r2SCAN+rVV10 run on cementite-type Cr₃C(010)/cubic germanium(111) interface (remark: this method failed a lab check: work of separation) finished: W_sep = 4.01 J m-2
r2SCAN+rVV10 run on copper(111)/magnesium oxide (001) (remark: this method failed a lab check: a work of adhesion's change between two substrates) finished: W_sep = 0.830 J m-2, adhesion energy W_ad (capped at twice the metal's surface energy) = 0.830 J m-2, equilibrium contact angle = 124 deg [experiment: Cu on MgO: work of adhesion 1.92 J/m² ((100) face, 298 K, solid 7 ML Cu film, roughness factor taken as 1.14, adsorption calorimetry)]